Simulation summary

According to r2SCAN+rVV10, Sb3Te [Pmm2, #25] has a Sb 5s electron count per atom (filled states) of 1.8, a DOS-weighted average of E − E_F over occupied Sb 5s states of -9.30 eV, a Sb 5p electron count per atom (filled states) of 3.1, a DOS-weighted average of E − E_F over occupied Sb 5p states of -3.37 eV, a Te 5s electron count per atom (filled states) of 1.9 and a DOS-weighted average of E − E_F over occupied Te 5s states of -11.89 eV.
According to r2SCAN+rVV10, an orthorhombic SrZrO3(010)/orthorhombic CaNb2O4(100) junction has a work of separation per unit area of 0.82 J m⁻², a minimum distance across the interface d_min of 2.09 Å and an interface dipole of -1.04 eV.
According to r2SCAN, tetragonal dimanganese antimonide has a Mn 3d projected DOS at the Fermi level (states/eV per Mn atom) of 0.58, a Sb 5s projected DOS at the Fermi level (states/eV per Sb atom) of 0.012 and a Sb 5p projected DOS at the Fermi level (states/eV per Sb atom) of 0.16.
According to r2SCAN, Ga7ScN8 [Cm, #8] has an electronic dielectric constant of 5.61, an ionic dielectric constant of 4.85, an index of refraction (n) of 2.37, a birefringence of 0.028, a sub-bandgap reflectance of 0.165 and an electronic part of the polarisability (α_el) of 27.2 Å³ per formula unit.
According to r2SCAN with HSE06 band edges, Al on Zr's site in ZrOS [P213] (remark: further charges may be stable) has a (0/-1) CTL above the VBM of 0.74 eV and a (0/-1) CTL below the CBM of 2.80 eV.
At the r2SCAN level, CuMnZrSi2 [I-4m2, #119] shows a Zr 4d electron count per atom (filled states) of 3.2, a DOS-weighted average of E − E_F over occupied Zr 4d states of -2.55 eV, a Mn 3d electron count per atom (filled states) of 5.9, a DOS-weighted average of E − E_F over occupied Mn 3d states of -2.53 eV, a Cu 3d electron count per atom (filled states) of 9.7 and a DOS-weighted average of E − E_F over occupied Cu 3d states of -4.02 eV.
At the r2SCAN with HSE06 band edges level, a NiGa contact to N-terminated diamond(001) (remark: this method failed its lab check) shows an electron injection barrier of 3.26 eV and a hole injection barrier of 2.04 eV.
At the r2SCAN level, Si2BAs [I-42d] shows an in-plane (ab) hole effective mass of 0.31 m₀ and a hole eff. mass (c direction) of 0.37 m₀.
According to r2SCAN shifted to the HSE06 gap, AlGd3O6 [Cmc21, #36] has a long-wavelength index of refraction of 1.92, an electronic dielectric constant of 3.67, a 589 nm refractive index of 1.94, a zero-frequency electronic birefringence Δn(0) of 0.015, a Δn(589 nm) of 0.016 and an Abbe value of 49.
At the r2SCAN level, Pd9La2Sb3 [Cmcm, #63] shows a Sb 5s electron count per atom (filled states) of 1.5, a DOS-weighted average of E − E_F over occupied Sb 5s states of -10.38 eV, a Sb 5p electron count per atom (filled states) of 3.4 and a DOS-weighted average of E − E_F over occupied Sb 5p states of -4.06 eV.
At the r2SCAN level, Zn3AuNi [P21/m, #11] shows an unscreened intraband plasma energy of 6.14 eV, a minimum unscreened plasma energy over polarizations of 5.09 eV, a lowest plasmon energy ħω_pl of 11.77 eV, a −Re(ε)/Im(ε) at a wavelength of 633 nm of 0.35, a solar absorptance α_s (opaque) of 32 % and a visible light transmittance of a 10 nm film of 22 %.
According to r2SCAN+rVV10, KNaNbBr6 [P-31c] has an in-plane (ab) hole effective mass of 4.0 m₀ and a hole eff. mass (c direction) of 4.8 m₀.